2H-niobium(IV) telluride (NbTe2), freestanding sheet, 1 layer / PBEsol+DMFT / electronic specific-heat coefficient γ: 10.149 mJ/(mol K²)
Rh3In (Pm-3m) / PBEsol+DMFT / electronic specific-heat coefficient γ: 12.808 mJ/(mol K²)
orthorhombic Mg$_6$GaBi$_3$ (Pbam) / r2SCAN+rVV10 / E_above_hull: 93 meV atom⁻¹ / atomization energy per atom: 2.34 eV atom⁻¹ / density of states at the Fermi level: 0.17 per eV per atom / Sommerfeld constant without mass enhancement: 4.0 mJ/(mol K²) / density ρ: 5.41 g/cm³ / formation energy E$_f$ calculated with spin–orbit coupling (SOC): -0.162 eV atom⁻¹
monoclinic CrMoIr$_2$ (P2/m) / PBEsol+DMFT / electronic specific-heat coefficient γ: 9.592 mJ/(mol K²)
orthorhombic Ni$_4$Pd$_5$ (Immm) / r2SCAN / E_above_hull: 30 meV atom⁻¹ / atomization energy per atom: 4.33 eV atom⁻¹ / density of states at the Fermi level: 0.96 per eV per atom / Sommerfeld constant without mass enhancement: 20.25 mJ/(mol K²) / density ρ: 10.66 g/cm³
Hf6Co23 (Fm-3m) / r2SCAN / constant-volume heat capacity at 50 K: 148 J/(mol K) / constant-volume heat capacity at 100 K: 403 J/(mol K) / constant-volume heat capacity at 200 K: 609 J/(mol K) / constant-volume heat capacity at 298 K: 667 J/(mol K) / constant-volume heat capacity at 600 K: 708 J/(mol K) / constant-volume heat capacity at 1000 K: 719 J/(mol K)
SrZn4Sn3 (P4/mmm) / r2SCAN / E_above_hull: 86 meV atom⁻¹ / atomization energy per atom: 2.37 eV atom⁻¹ / density of states at the Fermi level: 0.31 per eV per atom / Sommerfeld constant without mass enhancement: 5.76 mJ/(mol K²) / density ρ: 6.24 g/cm³ / formation energy E$_f$ calculated with spin–orbit coupling (SOC): -0.189 eV atom⁻¹
hexagonal Ca$_3$(BO$_3$)As (P6$_3$/mmc) / r2SCAN / constant-volume heat capacity at 50 K: 28.8 J/(mol K) / constant-volume heat capacity at 100 K: 81.6 J/(mol K) / constant-volume heat capacity at 200 K: 131.2 J/(mol K) / constant-volume heat capacity at 298 K: 152.0 J/(mol K) / constant-volume heat capacity at 600 K: 180.0 J/(mol K) / constant-volume heat capacity at 1000 K: 191.2 J/(mol K)
monoclinic Pd$_6$Cu$_2$Sb (C2/m) / r2SCAN / E_above_hull: 67 meV atom⁻¹ / atomization energy per atom: 4.07 eV atom⁻¹ / density of states at the Fermi level: 0.44 per eV per atom / Sommerfeld constant without mass enhancement: 9.27 mJ/(mol K²) / density ρ: 10.99 g/cm³ / formation energy E$_f$ calculated with spin–orbit coupling (SOC): -0.183 eV atom⁻¹
Ba3In2Ga3 (P63/mmc) / r2SCAN / E_above_hull: 50 meV atom⁻¹ / atomization energy per atom: 2.97 eV atom⁻¹ / density of states at the Fermi level: 0.40 per eV per atom / Sommerfeld constant without mass enhancement: 7.60 mJ/(mol K²) / density ρ: 5.78 g/cm³
tetragonal LaBiS (P4/nmm) / r2SCAN+rVV10 / E_above_hull: 0.0 meV atom⁻¹ / atomization energy per atom: 5.02 eV atom⁻¹ / density of states at the Fermi level: 0.11 per eV per atom / Sommerfeld constant without mass enhancement: 0.78 mJ/(mol K²) / density ρ: 7.59 g/cm³ / formation energy E$_f$ calculated with spin–orbit coupling (SOC): -1.723 eV atom⁻¹
monoclinic TaIr$_2$ (C2/m) / r2SCAN / E_above_hull: 60 meV atom⁻¹ / atomization energy per atom: 8.06 eV atom⁻¹ / density of states at the Fermi level: 0.61 per eV per atom / Sommerfeld constant without mass enhancement: 4.32 mJ/(mol K²) / density ρ: 20.43 g/cm³ / formation energy E$_f$ calculated with spin–orbit coupling (SOC): -0.667 eV atom⁻¹